Computed values

| Formula | Symmetry | System | Functional | Surface ionisation energy [eV] |
|---|---|---|---|---|
| potassium lithium zinc sulfide (KLiZnS2) | I-4m2 | (100) face, 3.9 Å film | PBEsol+D3(BJ) | 4.8 |
| zinc mercury telluride (ZnHgTe2) | R3m | (11-20) face, 6.8 Å film | r2SCAN+rVV10 | 5.3 |
| beta-NaFeO2-type LiGaS2 | - | (100) face, 6.5 Å film | PBE0@PBE | 7.1 |
| Ga2TeSe | P-3m1 | two-dimensional structure, 2 layers | vdW-DF-cx | 5.0 |
| cesium indium hafnium oxide (CsInHf2O6) | P-1 | (001) face | r2SCAN+rVV10 | 4.3 |
| lithium aluminum oxide (Li5AlO4) | Pmmn | (010) face, 6.4 Å film | PBE0@PBE | 6.5 |
| ThNF | R-3m | (0001) face | r2SCAN+rVV10 | 4.2 |
| GaAl2AsSb2 | Imm2 | (010) surface, 19.1 Å film | DFT-PBEsol | 4.8 |